Computed values

When SbGaO3 in No. 8 is calculated with PBEsol, the transverse wave speed cT in a polycrystalline solid is 2.582 km s⁻¹ and the Debye temperature from elastic constants is 365.2 K.
When NaGeSb in No. 186 (-1% biaxial strain in the (0001) plane) is calculated with PBEsol, the wavenumber of the lowest-lying optical phonon at the Brillouin zone centre (negative if imaginary) is 31.72 cm⁻¹.
When BiTiWO6 in No. 5 is calculated with r2SCAN+U, the electron DOS mass mde is 1.5 m₀, the Nc at room temperature is 4.5e+19 cm^-3, the energy separation to the next conduction band of the same spin is 0.25 eV, the energy distance to the bottom of the conduction band of opposite spin is 0.18 eV, the mh* is 5.0 m₀ and the valence-band density-of-states effective mass is 3.9 m₀.
We ran PET-MAD-S 1.6+D3(BJ) (machine-learned potential) on ScPb2TaO6 in No. 38 and found that its wavenumber of the lowest-lying optical phonon at the Brillouin zone centre (negative if imaginary) is 45.39 cm⁻¹, its mean phonon thermal conductivity κph at a temperature of 300 K is 1.986 W/m·K and its orientation-averaged phonon thermal conductivity at room temperature for isotopically pure material is 1.987 W/m·K.
We ran HSE06 on MgNbFe2 in No. 225 (remark: doubtful) and found that its formation energy is 0.23 eV/atom.
When Ti4RhIr in No. 123 is calculated with r2SCAN, the DOS(EF) is 0.38 per eV per atom.
When TaNb2WTe8 in Imm2 is calculated with PBEsol+DMFT, the largest long-lived d-shell local moment in the paramagnetic state is 0.309 Bohr magnetons, the maximum equal-time d-shell moment is 1.768 Bohr magnetons and the quasiparticle mass enhancement factor m*/mb is 1.127.
When CaLa2Pt4Ga3 in No. 115 is calculated with r2SCAN, the intensity reflection coefficient at 450 nm is 41 %, the intensity reflection coefficient at 550 nm is 44 %, the intensity reflection coefficient at 633 nm is 46 % and the intensity reflection coefficient at 650 nm is 47 %.
We ran PBEsol on Li2HfWO6 in No. 146 and found that its incompressibility is 122 GPa.
We ran r2SCAN+U on Fe2Ti3P6O24Te in No. 1 and found that its normalized volume derivative of the magnetic moment, (V/M)(dM/dV) is 0.04 and its bulk modulus B is 90.8 GPa.
We ran r2SCAN+rVV10 on HgSnAs2 in No. 122 and found that its tin electric field gradient (EFG) asymmetry parameter is 0.00, its zz component of the As electric-field-gradient tensor in its principal axis system is -10.4 ×10²¹ V/m², its arsenic electric field gradient (EFG) asymmetry parameter is 0.71, its absolute value of the nuclear quadrupole coupling constant of arsenic is 78.1 MHz and its highest pure quadrupole resonance frequency of arsenic is 42.2 MHz.
We ran r2SCAN+rVV10 on melt-quenched amorphous B36H37Si27 (density 2.069 g/cm³) (remark: a learned potential made the glass) and found that its Cahill-Pohl lower limit to the thermal conductivity at room temperature is 1.5 W/m·K, its κ_min (Cahill-Pohl, high-T limit) is 2.1 W/m·K, its longitudinal elastic wave speed is 8.12 km s⁻¹ and its S-wave velocity is 4.45 km s⁻¹.
When Ba2Pd4InBi3 in P-4m2 is calculated with r2SCAN+rVV10, the average atomic basin volume of barium from Bader analysis is 26.9 Å³, the average atomic basin volume of palladium from Bader analysis is 23.5 Å³, the average atomic basin volume of indium from Bader analysis is 23.1 Å³ and the average atomic basin volume of bismuth from Bader analysis is 28.1 Å³.
We ran r2SCAN on CoAuSe2 in No. 166 and found that its plasma energy ħω_p is 0.38 eV, its Fermi velocity vF (rms) is 1.75 ×10⁵ m/s, its electrical resistivity times electron MFP is 646 ×10⁻¹⁶ Ω m², its minimum plasma energy ħω_p is 0.35 eV, its ħω_p (max) is 0.43 eV and its best-axis ρλ is 529 ×10⁻¹⁶ Ω m².
When electrons as charge carriers in BaY2PdO5 in No. 127 is calculated with HSE06+SOC, the peak thermoelectric power factor per relaxation time at room temperature is 18 ×10¹⁰ W/(m K² s), the peak thermoelectric power factor per relaxation time at 600 K is 24 ×10¹⁰ W/(m K² s) and the peak thermoelectric power factor per relaxation time at 900 K is 24 ×10¹⁰ W/(m K² s).
We ran r2SCAN on Nb3AsS3 in P63/m and found that its Nb 4d orbital occupancy per atom is 4.2, its Nb 4d-band center vs. EF (occupied states) is -2.99 eV, its As 4s orbital occupancy per atom is 1.5, its As 4s-band center vs. EF (occupied states) is -11.75 eV, its As 4p orbital occupancy per atom is 3.6 and its As 4p-band center vs. EF (occupied states) is -3.72 eV.
When Pd4Pt5Ag2 in C2/m is calculated with r2SCAN, the formation energy is 0.00 eV/atom.
We ran r2SCAN with hybrid band edges on amorphous Si0.5Ta0.5O1.93N0.21 on GaN (remark: a learned potential made the glass) and found that its valence band offset (VBO, barrier for holes) is 1.297 eV.
When K3Tl(IO3)6 in No. 2 is calculated with r2SCAN, the calculated band-gap energy is 2.82 eV.
When Cd3ZnS4 in I-42m is calculated with DD-r2SCANH with spin-orbit coupling, the calculated band-gap energy is 2.84 eV.
When the 99Ru Mössbauer effect in TaRuS4 in No. 38 is calculated with r2SCAN+rVV10, the isomeric shift of ruthenium referred to Ru metal is -0.43 mm/s, the Mössbauer quadrupole coupling of ruthenium is 0.15 mm/s, the zz component of the Ru electric-field-gradient tensor in its principal axis system is 1.88 ×10²¹ V/m² and the ruthenium electric field gradient (EFG) asymmetry parameter is 0.99.
We ran r2SCAN+SOC on K3PaS8 in No. 121 and found that its valence-band spin-splitting energy is 0.00 meV, its spin-orbit-induced spin splitting in the conduction band is 10 meV and its spin-splitting parameter α of the conduction band is 0.07 eV Å.
When TaPt2 in No. 63 is calculated with r2SCAN, the modulus of elasticity in shear is 85.2 GPa, the elastic modulus is 231 GPa, the Poisson's ratio (μ) is 0.35, the crystal density is 19.6 g/cm3, the bulk modulus B is 264 GPa and the universal elastic anisotropy index is 2.1.
We ran r2SCAN+rVV10 on the 119Sn Mössbauer effect in BaPdSnSb in No. 63 and found that its tin isomer shift referenced to SnO2 or CaSnO3 is 1.96 mm/s, its ΔEQ(Sn) is 1.13 mm/s, its zz component of the Sn electric-field-gradient tensor in its principal axis system is -13.4 ×10²¹ V/m² and its tin electric field gradient (EFG) asymmetry parameter is 0.28.
We ran PET-MAD-S 1.6 (machine-learned potential) on RhCu4 in No. 139 and found that its elastic modulus C44 is 98.29 GPa, its isotropic Poisson ratio (VRH) is 0.339, its vL (polycrystal) is 4.766 km s⁻¹, its transverse wave speed cT in a polycrystalline solid is 2.353 km s⁻¹ and its Debye temperature from elastic constants is 343.3 K.
When Nb2CuSi2 in No. 127 is calculated with r2SCAN, the total magnetic moment per atom is 0.00 μB per atom.
When ordered Ta0.5Nb0.5Pd in No. 123 is calculated with r2SCAN, the wavenumber of the lowest-lying optical phonon at the Brillouin zone centre (negative if imaginary) is 98.18 cm⁻¹.
When Sn2Te3 in No. 62 is calculated with r2SCAN+rVV10 shifted to the HSE06 gap, the calculated E_onset − Eg is 0.20 eV, the lowest photon energy with direct absorption coefficient α_dir ≥ 10 μm⁻¹ is 1.25 eV, the linear absorption coefficient (direct transitions, 589 nm) is 69 per μm and the ideal solar cell efficiency η (thickness L = 0.5 μm, direct absorption) is 10.6 %.
When YCm4N5 in I4/m is calculated with r2SCAN, the (ρλ)_max (worst transport axis) is 88.9 ×10⁻¹⁶ Ω m² and the degree of spin polarization of the current is 91 %.
We ran r2SCAN+rVV10 on melt-quenched amorphous C73H27 (density 2.521 g/cm³) (remark: a learned potential made the glass; the glass is under strong stress) and found that its harmonic cV at 500 K is 1.42 J/(g K) and its harmonic cV at 600 K is 1.65 J/(g K).
When Ba2NpMoO6 in No. 87 is calculated with r2SCAN+U, the E_hull is 28 meV/atom and the crystal density is 7.66 g/cm3.
When Cs2LiAg3F12 in No. 148 is calculated with r2SCAN, the calculated band-gap energy is 1.99 eV.